DFT results

Task: estimate the r2SCAN+U result for FeHPO4 (space group Pnma, orthorhombic).
Answer: nearest neighbours (H–O) 1.21 Å, nearest neighbours (P–O) 1.50 Å and nearest neighbours (Fe–O) 1.91 Å

Task: estimate the r2SCAN meta-GGA result for VTi2 (space group Cmmm, orthorhombic).
Answer: log moment slope with log volume 1.54 and hydrostatic bulk modulus 107 GPa

Q: What does DD-r2SCANH give for Al2Ga3As5 (space group R3m, rhombohedral)?
A: The calculated band gap is 1.78 eV.
When Al0.40Ga0.60As (alloy, F-43m) is measured, the band gap is 1.92 eV (film, 296 K, band-edge photoluminescence peak energy, composition by AES).

Task: estimate the r2SCAN meta-GGA result for the (110) surface of ZrCrSi (space group P4/nmm).
Answer: surface energy 1.92 J/m2